Within r2SCAN+U, Li2Mn3SbO8 (P-1) is found to have a magnetic moment of 4.00 μB per formula unit.
cubic Pb2MgTeO6 was studied in r2SCAN meta-GGA, where its magnetic moment equals 0.00 μB per formula unit.